r2SCAN+rVV10 predicts that IrBrCl3 [Cc, No. 9] has a unit cell volume of 475.2 Å³, a number of atoms in the cell of 20 and a volume per atom of 23.76 Å³.
DFT (PBEsol) predicts that rubidium aluminium molybdate (RbAlMo2O8) [P-3m1, No. 164] has a unit cell volume (Z = 1) of 200.9 Å³.
r2SCAN+rVV10 predicts that Li3GdCl6 [C2, No. 5] has a unit cell volume of 435.6 Å³ and a number of atoms in the cell of 20.
HSE06 hybrid DFT predicts that Al2CS [P-3m1, No. 164] has a unit cell volume of 133.0 Å³ and a number of atoms in the cell of 8.
SevenNet-0 (machine-learned potential) predicts that LiScRhSb [F-43m] has a unit cell volume of 269.0 Å³ and a number of formula units Z of 4.
r2SCAN+U gives SrMnWO6 [Pmmm, No. 47] a unit cell volume of 114.8 Å³ and a number of formula units Z of 1.
BLYP predicts that Sr2Si5N8 [Pmn21] has a unit cell volume (30 atoms) of 379.8 Å³.
GFN1-xTB (tight binding) gives ZrPtSSe3 [Pm, No. 6] (remark: doubtful: it relaxed to a cell whose proportions differ from the given one's by over 8%) a unit cell volume of 127.0 Å³ and a number of formula units Z of 1.